Computed values

C6H18Cl2MnN18O4 (P3) | r²SCAN+rVV10 | conventional cell volume (49 atoms): 456.2 Å³
Hf3Ge2 (P4/mbm) | HSE06 | conventional cell volume (10 atoms): 186.5 Å³
Hf2TaIn (P4/mmm) | rSCAN | conventional cell volume: 83.04 Å³ | number of atoms in the cell: 4
CoPt (Pmma) | MACE-MPA-0 (machine-learned potential) | conventional cell volume: 53.88 Å³ | number of formula units Z: 2 | volume per atom: 13.47 Å³
Li4OBr2 (I4/mmm) | AM05 | conventional cell volume (Z = 2): 212.0 Å³ | volume per atom: 15.14 Å³
Ti4AlGaC2 (P-6m2) | LDA | conventional cell volume: 104.9 Å³ | number of formula units Z: 1 | volume per atom: 13.11 Å³
CoTa2S6 (P21/m) | r²SCAN+rVV10 | conventional cell volume: 336.6 Å³ | number of atoms in the cell: 18 | volume per atom: 18.70 Å³
RbZrS2F (P21/m) | r²SCAN+rVV10 | conventional cell volume: 243.7 Å³ | number of formula units Z: 2
Fe4CoIn2 (R-3m) | r2SCAN | conventional cell volume (hexagonal axes, 21 atoms): 295.7 Å³ | volume per atom: 14.08 Å³
HfRh2Pt (P4/mmm) | LDA | conventional cell volume (4 atoms): 58.89 Å³ | volume per atom: 14.72 Å³
CsK3Zn2Se4 (Cm) | LDA | conventional cell volume: 580.5 Å³ | number of formula units Z: 2 | volume per atom: 29.03 Å³
ZrSe2 (Fm-3m) | PBE | conventional cell volume: 287.5 Å³ | number of formula units Z: 4
Ta2MoPd (Fm-3m) | PBEsol | conventional cell volume (16 atoms): 260.4 Å³
Na2TaNbO6 (C2) | SevenNet-l3i5 (machine-learned potential) | conventional cell volume: 281.6 Å³ | number of formula units Z: 2 | volume per atom: 14.08 Å³
Ta3WAs4 (Cm) | r2SCAN | conventional cell volume: 559.1 Å³ | number of atoms in the cell: 32 | volume per atom: 17.47 Å³
Cd5Al2 (C2/c) | PBEsol | conventional cell volume (28 atoms): 565.2 Å³